Computed values

Compound  Symmetry  Theory  Result
Ca2Rh3ZnGa4 intermetallic  P-4m2  DFT (r2SCAN)  worst-axis resistivity scaling figure of merit ρ_0 × λ 21.1 ×10⁻¹⁶ Ω m²
Sc4Si2C  C2/m  DFT (r2SCAN)  worst-axis resistivity scaling figure of merit ρ_0 × λ 41.8 ×10⁻¹⁶ Ω m²; spin polarization P of the electric current 59 %
Hf3Co intermetallic  Imm2  DFT (r2SCAN)  worst-axis resistivity scaling figure of merit ρ_0 × λ 33.0 ×10⁻¹⁶ Ω m²; spin polarization P of the electric current 28 %
BaNiGe (barium nickel germanide)  C2/m  DFT (r2SCAN)  worst-axis resistivity scaling figure of merit ρ_0 × λ 39.1 ×10⁻¹⁶ Ω m²
Sc3RuC4 (scandium ruthenium carbide)  Immm  DFT (r2SCAN)  worst-axis resistivity scaling figure of merit ρ_0 × λ 68.0 ×10⁻¹⁶ Ω m²
Ba6Ag5In intermetallic  Immm  DFT (r2SCAN)  worst-axis resistivity scaling figure of merit ρ_0 × λ 27.6 ×10⁻¹⁶ Ω m²
Y3MgPd8  R3m  DFT (r2SCAN)  worst-axis resistivity scaling figure of merit ρ_0 × λ 23.5 ×10⁻¹⁶ Ω m²
SrEu2Al2Ge4 (strontium europium aluminum germanide)  C2/m  DFT (r2SCAN)  worst-axis resistivity scaling figure of merit ρ_0 × λ 258 ×10⁻¹⁶ Ω m²; spin polarization P of the electric current 39 %
Ba2Ga3Al5 intermetallic  Ibam  DFT (r2SCAN)  worst-axis resistivity scaling figure of merit ρ_0 × λ 76.7 ×10⁻¹⁶ Ω m²
HfNb2Sb (hafnium niobium antimonide)  Cmcm  DFT (r2SCAN)  worst-axis resistivity scaling figure of merit ρ_0 × λ 30.8 ×10⁻¹⁶ Ω m²
Mg3Ni6Si5 (magnesium nickel silicide)  Pmmn  DFT (r2SCAN)  worst-axis resistivity scaling figure of merit ρ_0 × λ 23.4 ×10⁻¹⁶ Ω m²
MgNiGe2 (magnesium nickel germanide)  Cmcm  DFT (r2SCAN)  worst-axis resistivity scaling figure of merit ρ_0 × λ 16.1 ×10⁻¹⁶ Ω m²
BaPt2In2 intermetallic  C2/c  DFT (r2SCAN)  worst-axis resistivity scaling figure of merit ρ_0 × λ 27.4 ×10⁻¹⁶ Ω m²
Y2NiRhAl intermetallic  Imm2  DFT (r2SCAN)  worst-axis resistivity scaling figure of merit ρ_0 × λ 23.8 ×10⁻¹⁶ Ω m²
Pd2Cu2Au3 intermetallic  C2/m  DFT (r2SCAN)  worst-axis resistivity scaling figure of merit ρ_0 × λ 14.0 ×10⁻¹⁶ Ω m²
Ta5Mo4Co intermetallic  P4/mmm  DFT (r2SCAN)  worst-axis resistivity scaling figure of merit ρ_0 × λ 18.2 ×10⁻¹⁶ Ω m²; spin polarization P of the electric current -5 %
La2Zn2Sn3 intermetallic  Cmcm  DFT (r2SCAN)  worst-axis resistivity scaling figure of merit ρ_0 × λ 60.8 ×10⁻¹⁶ Ω m²
PdTeS  P3m1  r²SCAN+rVV10  worst-axis resistivity scaling figure of merit ρ_0 × λ 18.5 ×10⁻¹⁶ Ω m²
Sr4Hf3IrO12  P-1  DFT (r2SCAN)  worst-axis resistivity scaling figure of merit ρ_0 × λ 623 ×10⁻¹⁶ Ω m²; spin polarization P of the electric current -100 %
CePuI4 (cerium plutonium iodide)  Imma  r²SCAN+U  worst-axis resistivity scaling figure of merit ρ_0 × λ 145 ×10⁻¹⁶ Ω m²; spin polarization P of the electric current 100 %
TiTa2S4 (titanium tantalum sulfide)  C2/m  DFT (r2SCAN)  worst-axis resistivity scaling figure of merit ρ_0 × λ 95.9 ×10⁻¹⁶ Ω m²
BaAu3Sn intermetallic  P4/nmm  DFT (r2SCAN)  worst-axis resistivity scaling figure of merit ρ_0 × λ 19.8 ×10⁻¹⁶ Ω m²
Pd7Au3In  P1  DFT (r2SCAN)  worst-axis resistivity scaling figure of merit ρ_0 × λ 16.2 ×10⁻¹⁶ Ω m²
Ca2Ni4RuGe3 (calcium nickel ruthenium germanide)  P-4m2  DFT (r2SCAN)  worst-axis resistivity scaling figure of merit ρ_0 × λ 77.7 ×10⁻¹⁶ Ω m²
LuCuGa2 intermetallic  Cmcm  DFT (r2SCAN)  worst-axis resistivity scaling figure of merit ρ_0 × λ 18.2 ×10⁻¹⁶ Ω m²
Sr2Rh4Bi3 intermetallic  Cmce  DFT (r2SCAN)  worst-axis resistivity scaling figure of merit ρ_0 × λ 27.9 ×10⁻¹⁶ Ω m²
Ba2AgAu2 intermetallic  P4/mbm  DFT (r2SCAN)  worst-axis resistivity scaling figure of merit ρ_0 × λ 29.9 ×10⁻¹⁶ Ω m²
YbTaRu2 intermetallic  P4/mmm  DFT (r2SCAN)  worst-axis resistivity scaling figure of merit ρ_0 × λ 17.6 ×10⁻¹⁶ Ω m²; spin polarization P of the electric current 19 %
Hf3ZnC2 (hafnium zinc carbide)  P63/mmc  DFT (r2SCAN)  worst-axis resistivity scaling figure of merit ρ_0 × λ 58.8 ×10⁻¹⁶ Ω m²
LaRu2Ga2 intermetallic  I4/mmm  DFT (r2SCAN)  worst-axis resistivity scaling figure of merit ρ_0 × λ 18.4 ×10⁻¹⁶ Ω m²
Pd9InAl2 intermetallic  P4/mmm  DFT (r2SCAN)  worst-axis resistivity scaling figure of merit ρ_0 × λ 11.4 ×10⁻¹⁶ Ω m²
La5MgCu4  P4/mmm  DFT (r2SCAN)  worst-axis resistivity scaling figure of merit ρ_0 × λ 19.4 ×10⁻¹⁶ Ω m²